First-principles data

Within revTPSS, Fe3Pt2Pd3 intermetallic (P-4m2, #115) (remark: another spin order may be lower) is found to have a magnetic moment per formula unit of 11.02 μB.
yttrium rhodium oxide (Y5Rh2O12) (C2/m, #12) was studied in PBEsol, where its net magnetic moment equals 2.82 μB per formula unit.